- TaNb10 (C2/m): DFT-r2SCAN bulk modulus B0 177 GPa
- half-Heusler ThRhSb: r2SCAN+rVV10 bulk modulus B0 124 GPa
- Ca8Ni3Au5 (Cmm2): DFT-r2SCAN bulk modulus B0 51 GPa
- Mn2AlCr3Se8 (R-3m): DFT-r2SCAN bulk modulus B0 74 GPa
- Mn12Ge5 (R32): DFT-r2SCAN bulk modulus B0 72 GPa
- Pb3O2Br2 (Pnma): r2SCAN+rVV10 bulk modulus B0 28 GPa
- YNi6Zn6 (Immm): DFT-r2SCAN bulk modulus B0 142 GPa
- Na4Al3Ge3O12Br sodalite: DFT-r2SCAN bulk modulus B0 57 GPa
- La2Pd2SnAs (P-6m2): PET-OMAD-S (machine-learned potential) bulk modulus B0 80 GPa
- BaRh6Ge4 (P-6m2): DFT-r2SCAN bulk modulus B0 169 GPa
- YHfPtPd (F-43m): DFT-PBEsol bulk modulus B0 142 GPa
- CoNiSn6 (C2/m): DFT-r2SCAN bulk modulus B0 79 GPa